Computed values

Calculations on a (202̄1) slab of Ag1 Cu1 Ga2 O4 (P6̄m2, no. 187) with r2SCAN (remark: may be polar) yield a surface energy γ of 1.1 J/m^2.

With HSE06, we obtain for a (001) slab of Ca2 S5 Sb2 (P2₁/c, no. 14) (Sb termination above S, Sb and S, from the bulk band edges) a surface electron affinity χ of 3.4 eV.

With r2SCAN shifted to the HSE06 gap, we obtain for F8 In1 La1 Na2 (Pmmm, no. 47) a direct optical absorption onset E_onset at 1 μm⁻¹ of 7.12 eV, a calculated blueshift of the absorption onset from the bandgap of 0.37 eV, a direct optical absorption onset E_onset at 10 μm⁻¹ of 7.68 eV, an α at 589 nm (direct transitions only) of 0.00 per μm and a theoretical maximum power conversion efficiency of a 0.5 μm thick solar cell from direct absorption of 0.0 %.

With r2SCAN, we obtain for BaIn(BF4)F2 (P1) (remark: signs depend on the cell's orientation) a piezoelectric tensor component e11 of -0.43 C/m², a piezoelectric tensor component e12 of -0.25 C/m², a piezoelectric tensor component e13 of -0.01 C/m², a piezoelectric tensor component e14 of -0.02 C/m², a piezoelectric tensor component e15 of 0.05 C/m² and a piezoelectric tensor component e16 of -0.04 C/m².

Calculations on Cu1 La3 Ru1 (P1̄, no. 2) with r2SCAN yield a Fermi-level density of states of 0.69 per eV per atom.

Calculations on Hg3 Se2 Te1 (Imm2, no. 44) with PBEsol yield a lowest Γ-point phonon frequency excluding acoustic modes (imaginary reported as negative) of 20.12 cm-1.

Calculations on Zr2Ti3Sn4 (P21/c) with r2SCAN yield an occupation n_5p per Sn atom of 3.0 and a centre of gravity of the occupied Sn 5p states with respect to the Fermi energy of -2.86 eV.

With r2SCAN, we obtain for Ag1 F12 K6 (R3̄, no. 148) a formation energy from the elements of -2.2 eV atom⁻¹.

With HSE06, we obtain for Ca2 La1 Mn2 O7 (Cmcm, no. 63) a max abs(m) in Mn atomic spheres of 3.01 μB.

With r2SCAN, we obtain for Ca2 F1 P1 (Pmmn, no. 59) (at 600 K) a phonon thermal conductivity along the a axis of 3.1 W/m-K, a lattice thermal conductivity along [010] of 3.8 W/m-K and a lattice thermal conductivity κl in the c direction of 2.6 W/m-K.

With r2SCAN, we obtain for Si2ON2 (Cmc21) an average static dielectric constant of 5.9, an average polar optical phonon (POP) energy of 118 meV and a mean phonon energy of 76 meV. Experiment gives it a static permittivity of 6.1 (ceramic, sintered with lithium oxide additive).

Calculations on PtPd2Zn6 (C2/m) with HSE06 yield a calculated bandgap energy of 0.0 eV.

With r2SCAN+rVV10, we obtain for cubic lanthanum monoselenide (100) deposited on tetragonal tantalum phosphide (001) a minimum interfacial distance of 2.62 Å and a Φ(film) − Φ(substrate) of -2.17 eV.

Calculations on Ag1 Cl6 K2 Yb1 (R3̄m, no. 166) with r2SCAN+rVV10 yield a magnitude of the spin contribution to the ytterbium magnetic moment in the presence of SOC of 0.70 μB.

With r2SCAN, we obtain for Ba1 Li1 N4 Pu2 (Cmcm, no. 63) a Fermi-level density of states of 0.18 per eV per atom.

Calculations on Br3 Dy1 Ho1 N1 (C2/m, no. 12) with r2SCAN+rVV10 yield a mean atomic volume of 25 Å^3/atom.